Computed values

Within HSE06, the palladium gold indium antimonide Pd5AuInSb (Amm2, No. 38) is found to have a volume of the unit cell (Z = 2) of 263.4 Å³ and a volume per atom of 16.46 Å³. KRuF6 (R-3) was studied in LDA, where its volume of the unit cell (hexagonal axes) equals 310.4 Å³ and its number of atoms in the cell equals 24. Within PBE, SiGeN2O (Cc, No. 9) is found to have a volume of the unit cell of 263.5 Å³, a number of atoms in the cell of 20 and a volume per atom of 13.17 Å³. KAu2As (Cmcm) was studied in PET-MAD-S 1.6+D3(BJ) (machine-learned potential), where its volume of the unit cell (16 atoms) equals 445.1 Å³. Sr2Bi2O5 (Pnma) was studied in r²SCAN+rVV10, where its volume of the unit cell (Z = 4) equals 667.1 Å³. the bismuth ruthenium titanium oxide Bi2RuTiO6 (C2/m, No. 12) was studied in TPSS, where its volume of the unit cell (Z = 2) equals 251.7 Å³. Within r²SCAN+rVV10, C21H18Si (P-1, No. 2) is found to have a volume of the unit cell (Z = 2) of 780.0 Å³. Cu2SnTeS2 (Imm2, No. 44) was studied in r²SCAN, where its volume of the unit cell (Z = 2) equals 271.0 Å³. Ti2CN (I41/amd, No. 141) was studied in r²SCAN+SOC, where its volume of the unit cell equals 156.6 Å³ and its number of atoms in the cell equals 16. Li2PbSnBr6 (R3) was studied in r²SCAN+rVV10, where its volume of the unit cell (hexagonal axes, 30 atoms) equals 856.2 Å³ and its volume per atom equals 28.54 Å³. Within revPBE+D3, α-NbO2 (I41/a, No. 88) is found to have a volume of the unit cell of 1127 Å³ and a number of atoms in the cell of 96. the nickel molybdenum nitride NiMoN2 (P63/mmc, No. 194) was studied in r²SCAN, where its volume of the unit cell equals 75.36 Å³, its number of atoms in the cell equals 8 and its volume per atom equals 9.420 Å³.